Simulation summary

YSc2GaN4 (P1), Cm order with 54% unlike pairs by MACE-MPA-0 (machine-learned potential) -> volume 12.1 Å³/atom
CaBi₆O₄(AsO₄)₄ (P1̄) by r2SCAN shifted to the HSE06 gap -> refractive index at long wavelengths 2.07, electronic permittivity 4.27, refractive index at 589 nm 2.12, birefringence at long wavelengths 0.039, birefringence at 589 nm 0.045, Abbe number 28
Sr₃AlO (Pm3̄m) by r2SCAN+rVV10 (remark: metallic, and in good metals electrons carry most of the heat) -> bulk over shear modulus 1.46, longitudinal sound speed 4.79 km/s, transverse sound speed 2.87 km/s, mean sound speed 3.17 km/s, Debye temperature 314 K, minimum lattice thermal conductivity 0.65 W/(m K)
P-3m1 ZrTe2(0001) on P63mc GaN(10-10) by r2SCAN+rVV10 with HSE06 band edges (remark: this method failed a lab check: a barrier's change between two metals on one substrate) -> electron barrier 1.86 eV, hole barrier 1.34 eV
WGe₂/diamond(100) by r2SCAN with HSE06 band edges (remark: this method failed its lab check) -> electron barrier 4.15 eV, hole barrier 1.14 eV
Sb₂F₇ (P2₁/m), H at an interstitial site, growth conditions giving the lowest defect formation energy by r2SCAN+rVV10 with HSE06 band edges -> formation energy with Fermi level at valence band top (charge +1) -1.66 eV, formation energy with Fermi level at valence band top (charge -1) 4.53 eV
In₃GaSb₂As₂ (P3m1) by r2SCAN -> lowest optical phonon at the zone centre (negative if imaginary) 28.80 cm⁻¹, mean lattice thermal conductivity at 300 K 6.889 W/(m K), lattice thermal conductivity across the c axis at 300 K 7.320 W/(m K), lattice thermal conductivity along the c axis at 300 K 6.025 W/(m K), mean lattice thermal conductivity at 300 K with a single isotope of each element 6.915 W/(m K)
Sr₃PtP₂ (Pnma) by r2SCAN+rVV10 -> computed band gap 0.21 eV
YAlSi₂ (P3̄m1) by r2SCAN+SOC -> density of states within about 0.2 eV of the Fermi level 0.247 states/eV per atom
Rb2NpF7 (C2/c) by r2SCAN -> nearest neighbours (Np–F) 2.13 Å, nearest neighbours (Rb–F) 2.79 Å
Hf2ZrNi4Ge2Si2 (Immm) by PET-OMat-S (machine-learned potential) -> lowest optical phonon at the zone centre (negative if imaginary) 82.66 cm⁻¹
Ba₃Hf₂O₇ (I4/mmm) by SCAN -> density 7.75 g/cm³
Ba₂Fe₄CP₃ (Amm2) by r2SCAN -> largest spin moment within a sphere 2.11 μB, best other order less best altermagnet -49 meV per magnetic atom
Hf₂Zn (I4/mmm) by r2SCAN with the coupling to phonons -> Sommerfeld coefficient γ in r2SCAN 6.87 mJ/(mol K²)
Sc₂PdAgGa₄ (Amm2) by r2SCAN -> permittivity at 633 nm (ε1) -0.22, permittivity at 633 nm (ε2) 23
Li₂BaCd₂Ge₂ (R3̄m), hole transport by r2SCAN with spin–orbit coupling (remark: The undoped crystal's own electrons and holes change the coefficient by 10 μV/K or more up to 10²¹ per cm³ at 300 K, up to 10²¹ at 600 K and up to 10²¹ at 900 K, and the second set's often at heavier doping and lower temperature too. Those values, of which some even have their sign reversed, hang on the overlap, and on giving electrons and holes the same relaxation time. r2SCAN can close a real gap. HSE06 gives these bands no gap) -> Seebeck coefficient at 300 K (doping 1e+18 per cm³) -9 μV/K, Seebeck coefficient at 300 K (doping 1e+19 per cm³) -9 μV/K, Seebeck coefficient at 300 K (doping 1e+20 per cm³) -9 μV/K, Seebeck coefficient at 300 K (doping 1e+21 per cm³) -8 μV/K
Pb3V2O7 (I4/mmm) by SOGGA11 (remark: doubtful: it includes the strain energy of another functional's geometry) -> energy of formation -1.33 eV/atom
RbPuSn2Br8 (P-1) by r2SCAN+rVV10 -> energy of formation -1.35 eV/atom
Sr₆Au₂Ga (Fmmm) by r2SCAN+rVV10 -> permittivity at 633 nm (ε1) -8.6, permittivity at 633 nm (ε2) 11
AuAlS2 (R-3m) by rev-vdW-DF2 -> volume 19.4 Å³/atom
Bi2OSe2 (Cmc21) by r2SCAN+rVV10 -> mean Bader basin volume (Bi) 22.2 Å³, mean Bader basin volume (O) 13.9 Å³, mean Bader basin volume (Se) 32.1 Å³
a-O₀.₆Si₀.₂Ca₀.₁Mg₀.₁, Fe dopant on a Mg site, mean value for the sites sampled by r2SCAN (remark: the same calculation in HSE06 failed its lab check; a learned potential made the glass) -> transition level above valence band (+2/+1) -0.26 eV, transition level above valence band (+1/0) 1.83 eV, transition level above valence band (0/-1) 4.15 eV
La₄SbSe₂S (Imma), (110) surface plane, 15.2 Å thick by vdW-DF3-opt1 (remark: doubtful) -> density of states within about 0.2 eV of the Fermi level 0.499 states/eV per atom
NbTi₂Sn₂S₁₀ (C2/m), two-dimensional crystal, 2-layer by r2SCAN+D3(BJ) -> cleavage energy 0.37 J/m2
Ca₅VO₆ (C2/m) by HSE06 -> computed least direct gap 3.36 eV, energy above competing phases 26 meV/atom
Li₂HfCl₆ (P3̄1c) by r2SCAN+rVV10 shifted to the HSE06 gap -> onset of direct absorption at 1 per μm 5.58 eV, computed onset above band gap 0.15 eV, onset of direct absorption at 10 per μm 5.73 eV, direct absorption at 589 nm 0.00 per μm, efficiency of an ideal solar cell 0.5 μm thick by direct absorption 0.0 %
KCu₂NbSe₄ (Ama2) by r2SCAN+rVV10 shifted to the HSE06 gap -> computed onset above band gap 0.23 eV, onset of direct absorption at 10 per μm 2.79 eV, direct absorption at 589 nm 0.00 per μm, efficiency of an ideal solar cell 0.5 μm thick by direct absorption 12.8 %
IrV₂Se₆ (P1̄) by r2SCAN+rVV10 -> energy of formation -0.68 eV/atom
ScRh5Sb (P4/mmm) by PBEsol+DMFT -> largest lasting moment of a d shell in the paramagnet 0.114 μB, largest instantaneous moment of a d shell 1.249 μB, mass enhancement of the quasiparticles 1.168
ZrNi₂Hg₃ (P6/mmm) by HSE03 -> lowest optical phonon at the zone centre (negative if imaginary) -58.12 cm⁻¹
Sr₂CaAlSi₂ (Ibam) by r2SCAN -> net moment 0.12 μB/atom
hexagonal NbSe₂(0001) on tetragonal Pt₂Si(101) by r2SCAN+rVV10 -> work of separation 1.09 J/m², shortest distance across 2.58 Å, contact potential 0.75 eV